Calculated properties

* ZnCa3N [Pm-3m, No. 221]: DFT (r2SCAN) unit-cell volume (Z = 1) 115.4 Å³
* CoW2ScB4 [Immm, No. 71]: DFT (PBE) unit cell volume (16 atoms) 174.9 Å³
* HfNiC [P-62m]: r²SCAN+rVV10 volume of the conventional unit cell (Z = 3) 99.25 Å³, volume per atom 11.03 Å³
* Hf5Al3B [P63/mcm]: DFT (r2SCAN) unit-cell volume (Z = 2) 327.1 Å³, volume per atom 18.17 Å³
* rock-salt GaN [Fm-3m]: r²SCAN+rVV10 cell volume V (8 atoms) 74.48 Å³
* Co6Nb5Ta2 [R-3m, No. 166]: DFT (r2SCAN) cell volume V (hexagonal axes, 39 atoms) 559.3 Å³
* AlSc3O [P63/mmc, No. 194]: MS-PBEl volume of the unit cell (Z = 2) 176.4 Å³, volume per atom 17.64 Å³
* AgNi3 [Pmm2, No. 25]: MACE-MPA-0 (machine-learned potential) volume of the unit cell 50.74 Å³, number of atoms in the cell 4, volume per atom 12.68 Å³